{"formula": "LaSc2P3", "sg": "P-3m1, trigonal", "xc": "DFT (r2SCAN)", "Sc–P nearest-neighbor distance [Å]": 2.71, "La–P nearest-neighbor distance [Å]": 2.94}
{"formula": "amorphous Y–Hf–Al–Ta–O (20.9 at.% Y, 10.1 at.% Hf, 4.5 at.% Al, 1.9 at.% Ta and 62.8 at.% O)", "xc": "r²SCAN+rVV10", "remark": "a learned potential made the glass", "mass density ρm [g/cm³]": 6.387, "elastic modulus (E) [GPa]": 127.830, "mean cationic coordination number ⟨CN⟩": 6.187, "average bond distance [Å]": 2.193, "formation energy per atom (E_form) [eV atom⁻¹]": -3.723}
{"formula": "SnCdTe2", "sg": "P3m1, trigonal", "xc": "rVV10", "average volume per atom [A^3/atom]": 38.0}
{"formula": "LaNi2Al", "sg": "Pmmn, orthorhombic", "xc": "DFT (r2SCAN)", "C11 [GPa]": 167, "C12 [GPa]": 42.7, "C13 [GPa]": 59.7, "C22 [GPa]": 131, "C23 [GPa]": 64.1, "C33 [GPa]": 121}
{"formula": "Co3NiIn12", "sg": "Amm2, orthorhombic", "case": "at 6 GPa", "xc": "DFT (r2SCAN)", "cell parameter a [Å]": 6.891, "lattice constant b [Å]": 9.483, "c-axis length [Å]": 9.472, "mass per unit volume [g/cm³]": 8.656, "mean distance to the closest neighbouring atom [Å]": 2.556, "shortest center-to-vertex distance in the Co coordination polyhedron [Å]": 2.551}
{"formula": "ScInS3", "sg": "P21/m, monoclinic", "xc": "DFT (PBEsol)", "remark": "doubtful: it relaxed to a cell whose proportions differ from the given one's by over 8%", "lowest zone-centre optic mode frequency (negative when imaginary) [cm⁻¹]": 23.78, "average ε∞": 7.639, "orientationally averaged refractive index in the long-wavelength limit": 2.764}
{"formula": "TaPt2/Ga2AsSb(001) Schottky junction", "xc": "DFT (r2SCAN)", "interfacial energy [J/m2]": 0.80}
{"formula": "pyrochlore terbium titanate", "xc": "DFT (r2SCAN)", "electron–LO-phonon coupling constant αe": 2.48, "polaronic binding energy of a conduction electron [meV]": 201, "electron-polaron mass m_pol [m_e]": 1.7, "average longitudinal optical (LO) phonon energy [meV]": 78}
{"formula": "Ba3GaSb3", "sg": "Cmce, orthorhombic", "xc": "r²SCAN+rVV10", "shear modulus [GPa]": 18, "elastic modulus (E) [GPa]": 46}
{"formula": "Ti4Ta2NbMo2", "sg": "P-1", "xc": "DFT (r2SCAN)", "color coordinate L*": 77, "a* value": 5, "CIELAB b*": 1, "C*ab": 5}
{"formula": "Hf2Fe2Ge2C", "sg": "C2/m, monoclinic", "xc": "DFT (r2SCAN)", "Fermi-level DOS including spin-orbit effects [per eV per atom]": 0.27}
{"formula": "K2PdNiH6", "sg": "P-3m1, trigonal", "case": "Al atom occupying a Ni lattice site, 1 in every 6 substituted", "xc": "SevenNet-l3i5 (machine-learned potential)", "ΔE_sub [eV]": -0.82}
{"formula": "V2ZnC", "sg": "R3m", "xc": "DFT (r2SCAN)", "average volume per atom [A^3/atom]": 11.8}
{"formula": "K4La3US8", "sg": "R-3m, rhombohedral", "xc": "r²SCAN+rVV10", "absolute local spin moment on U including SOC [μB]": 2.41}
{"formula": "ScRu3Ga2", "sg": "Cmmm, orthorhombic", "xc": "DFT (r2SCAN)", "magnetic moment per atom [μB/atom]": 0.12}
{"formula": "ScTiRu6B", "sg": "P42/mmc, tetragonal", "xc": "DFT (r2SCAN)", "average volume per atom [A^3/atom]": 13.9}
{"formula": "Cd2SnSiP4", "sg": "I-4", "case": "electrons", "xc": "HSE06 + SOC", "maximum power factor per unit relaxation time (PF/τ) for Seebeck magnitudes ≥ 100 μV/K at room temperature [×10¹⁰ W/(m K² s)]": 2.0, "maximum power factor per unit relaxation time (PF/τ) for Seebeck magnitudes ≥ 100 μV/K at 600 K [×10¹⁰ W/(m K² s)]": 37}
{"formula": "TiRh3/3C-SiC(100) Schottky junction", "xc": "r²SCAN with HSE06 band edges", "remark": "this method failed its lab check", "Ec − EF at the interface [eV]": 0.62, "EF − Ev at the interface [eV]": 1.61}
{"formula": "SrLaMnWO6", "sg": "I-4", "xc": "r²SCAN+U", "mass per unit volume [g/cm³]": 7.09}
{"formula": "Sc2MgAg3", "sg": "P-3m1, trigonal", "xc": "DFT (r2SCAN)", "main component Vzz of the EFG tensor at Mg [×10²¹ V/m²]": 0.11, "ηQ(Mg)": 0.00, "Mg quadrupolar coupling constant CQ (absolute value) [MHz]": 0.553, "highest ν_NQR(Mg) [MHz]": 0.166}
{"formula": "Ta(110) on RuSi(110) (caesium chloride structure)", "xc": "r²SCAN+rVV10", "remark": "this method failed its lab check", "interfacial work of separation [J/m2]": 4.58, "adhesion work (no more than twice the surface energy of the metal) [J/m2]": 4.58, "contact angle [degrees]": 53}
{"formula": "Zr2Rh5Ga", "sg": "P4/mmm, tetragonal", "xc": "DFT (r2SCAN)", "mass per unit volume [g/cm³]": 10.44, "ΔE vs. competing phases [meV/atom]": 33, "cohesive energy [eV atom⁻¹]": 6.05, "DOS(EF) [per eV per atom]": 0.53}
{"formula": "rubidium difluoroiodate", "sg": "Pca21, orthorhombic", "case": "(1 0 0) slab, 8.4-Å-thick slab", "xc": "hybrid DFT (HSE06)", "computed E_gap [eV]": 5.68}
{"formula": "Ba16Te7SeO40", "sg": "P-1, triclinic", "xc": "r²SCANh", "average volume per atom [A^3/atom]": 15.6}
{"formula": "PrPtBi", "sg": "F-43m, cubic", "xc": "r²SCAN+rVV10", "average volume per atom [A^3/atom]": 26.7}
{"formula": "Pr2Ir3Ge5", "sg": "Ibam, orthorhombic", "xc": "DFT (r2SCAN)", "ρ × λ (worst axis) [×10⁻¹⁶ Ω m²]": 34.2}
{"formula": "Ta3O7F", "sg": "Cmmm", "xc": "DFT (r2SCAN)", "average volume per atom [A^3/atom]": 12.2}
{"formula": "HfTi2S3", "sg": "P-62c, hexagonal", "xc": "hybrid DFT (HSE06)", "longitudinal wave speed cL in a polycrystal [km s⁻¹]": 6.726, "transverse elastic wave velocity in the polycrystal [km s⁻¹]": 4.020, "Debye temperature (elastic) [K]": 531.8}
{"formula": "3R-Lu2CCl2", "case": "at 1.5 GPa", "xc": "HSE06+D3(BJ)", "computed minimum direct band gap [eV]": 1.809}
{"formula": "calcium silicon nitride", "sg": "I-42d, tetragonal", "xc": "DFT (r2SCAN)", "shear modulus [GPa]": 83.8, "elastic modulus (E) [GPa]": 212, "transverse contraction ratio": 0.26, "mass per unit volume [g/cm³]": 3.33, "bulk modulus [GPa]": 138, "universal anisotropy": 1.8}
{"formula": "Y4ZnIn", "sg": "P4/mmm", "xc": "DFT (r2SCAN)", "PDOS(EF) of yttrium 4d orbitals per eV per atom of Y": 0.69, "PDOS(EF) of zinc 3d orbitals per eV per atom of Zn": 0.013, "PDOS(EF) of indium 5s orbitals per eV per atom of In": 0.013, "PDOS(EF) of indium 5p orbitals per eV per atom of In": 0.30}
{"formula": "Sc5As4S", "sg": "I4/m, tetragonal", "xc": "DFT (r2SCAN)", "number of 3d electrons per scandium atom in filled states": 1.8, "occupied Sc 3d band center relative to the Fermi level [eV]": -3.16, "number of 4s electrons per arsenic atom in filled states": 1.6, "occupied As 4s band center relative to the Fermi level [eV]": -11.28, "number of 4p electrons per arsenic atom in filled states": 4.1, "occupied As 4p band center relative to the Fermi level [eV]": -3.16}